## tetragonal InCuCo2 in P4/mmm, tetragonal
DFT (LDA) results
magnetic moment: 0.68 Bohr magnetons per atom

## orthorhombic PbCoGdSi2 in Aem2, orthorhombic, at 7.5 gigapascals
DFT-HSE06 results
magnetic moment: 1.40 Bohr magnetons per atom

## cubic BiPu4N3 in Pm-3m, cubic
DFT-HSE06 results
magnetic moment: 2.50 Bohr magnetons per atom

## monoclinic Au8AgMn2 in C2/m, monoclinic
DFT-r2SCAN results
magnetic moment: 0.00 Bohr magnetons per atom

## tetragonal NiPd4 in I4/mmm, tetragonal, under uniaxial strain of +2% in the [110] direction
LDA (VWN) results
magnetic moment: 0.36 Bohr magnetons per atom

## triclinic Sn3Ir4YSb9 in P1, triclinic
DFT-r2SCAN results
magnetic moment: 0.00 Bohr magnetons per atom

## trigonal PuCdKBr6 in P-31c, trigonal
r2SCAN+U results
magnetic moment: 0.56 Bohr magnetons per atom

## V5Ga5Al2 in C2/m
DFT-r2SCAN results
magnetic moment: 0.00 Bohr magnetons per atom

## hexagonal Al5V2C5 in P63/mmc, hexagonal
DFT-r2SCAN results
magnetic moment: 0.00 Bohr magnetons per atom

## monoclinic AlCdAgTe3 in Cm, monoclinic
HSE06+D3 results
magnetic moment: 0.00 Bohr magnetons per atom

## tetragonal ErGeS in P4/nmm, tetragonal
DFT-r2SCAN results
magnetic moment: 0.96 Bohr magnetons per atom

## monoclinic Pt5Co5Fe2 in C2/m, monoclinic
DFT-r2SCAN results
magnetic moment: 1.52 Bohr magnetons per atom

## hexagonal InVHfC in P-6m2, hexagonal
DFT-r2SCAN results
magnetic moment: 0.00 Bohr magnetons per atom

## MgMoO4 in Pna21
r2SCAN+U results
magnetic moment: 0.00 Bohr magnetons per atom

## orthorhombic NpPb2TlCl8 in Pmmm, orthorhombic
r2SCAN+rVV10 results
magnetic moment: 0.33 Bohr magnetons per atom

## rhombohedral GeAs2S6 in R3, rhombohedral
r2SCAN+rVV10 results
magnetic moment: 0.00 Bohr magnetons per atom

## Y2ZrZn3 in P-3m1
DFT-r2SCAN results
magnetic moment: 0.00 Bohr magnetons per atom

## monoclinic Cr2FeSrO8 in C2/m, monoclinic
r2SCAN+U results
magnetic moment: 0.33 Bohr magnetons per atom

## cubic YbRa2SbO6 in Fm-3m, cubic
DFT-r2SCAN results
magnetic moment: 0.00 Bohr magnetons per atom

## tetragonal GaZn2CuNi3Ta in P4/nmm, tetragonal
DFT-r2SCAN results
magnetic moment: 0.00 Bohr magnetons per atom

## Nb6IrSi in Pm-3
DFT-r2SCAN results
magnetic moment: 0.00 Bohr magnetons per atom

## tetragonal Cu3Ni4 in I4/mmm, tetragonal, same cell size and shape as Zn4Cu3
HSE12s results
remark: doubtful: it relaxed to a cell whose proportions differ from the given one's by over 8%
magnetic moment: 0.56 Bohr magnetons per atom

## orthorhombic YLa3Sb2 in Ibam, orthorhombic
r2SCAN+rVV10 results
magnetic moment: 0.23 Bohr magnetons per atom

## Ti4WPd3 in P4/mmm
DFT-r2SCAN results
magnetic moment: 0.00 Bohr magnetons per atom